{"formula": "Ba3 Pt2", "sg": "R3̄c, rhombohedral", "xc": "r²SCAN", "magnetic moment per atom [μB per atom]": 0.0}
{"formula": "Mn1 Sn1", "sg": "P6/mmm, hexagonal", "xc": "r²SCAN", "magnetic moment per atom [μB per atom]": 0.0}